Compound  Symmetry  Method  Result
Sr2Cu3O4Br2  I4/mmm  r2SCAN meta-GGA  unit cell volume (22 atoms) 403.3 Å³; volume per atom 18.33 Å³
Na2Cd2OsO6  C2/m  r2SCAN meta-GGA  conventional cell volume (22 atoms) 297.0 Å³; volume per atom 13.50 Å³